Simulation summary

We ran r2SCAN+U on KU₂O₆ (space group #129) and found that its cell volume V is 303.7 Å³ and its number of atoms in the cell is 18.
We ran r2SCAN+rVV10 on Ac₄PtSe₃ (space group #65) and found that its unit cell volume (Z = 2) is 506.2 Å³.